Simulation summary

Calculations on CrCu₅ (P4/mmm, No. 123) with PBEsol+DMFT (remark: not the ground state) yield a γ of 12.120 mJ/(mol K²). Calculations on Ca3GaO (Pm-3m) with DFT-PBEsol yield a lowest ω_opt(Γ) (< 0 if imaginary) of 117.2 cm^-1, a mean linear expansion coefficient α at room temperature of 15.32 10⁻⁶/K, a mode-averaged Grüneisen parameter at room temperature of 1.388, a constant-pressure heat capacity (Cp) at room temperature of 119.95 J/(mol K) and a S_298.15 of 163.65 J/(mol K). Calculations on CaAg3Zn (I4mm) with DFT-r2SCAN yield an energy above the hull (EAH) of 65 meV/atom, a cohesive energy Ec of 2.59 eV/atom, a DOS at the Fermi level of 0.39 per eV per atom, a bare linear specific-heat coefficient γb of 4.55 mJ/(mol K²) and a calculated density of 6.85 g/cm³. With DFT-r2SCAN, we obtain for La4Rh8P9 (Cmcm) an energy above the hull (EAH) of 0.0 meV/atom, a cohesive energy Ec of 5.49 eV/atom, a DOS at the Fermi level of 0.40 per eV per atom, a bare linear specific-heat coefficient γb of 19.7 mJ/(mol K²) and a calculated density of 7.65 g/cm³.